First-principles data

Crystal; Space group; Theory; Net moment [μB per formula unit]
Y2MnFeCl2; P3m1; r2SCAN+rVV10; 0.42